Calculated properties

Y4BiTe3 (I4/mmm, #139), neutral antisite Bi on the Te sublattice (Bi_{Te}) (site 1 of 2), 40-site supercell, all Δμ = 0 relative to the elemental phases | HSE (remark: doubtful: it includes the strain energy of another functional's geometry) | formation energy 0.61 eV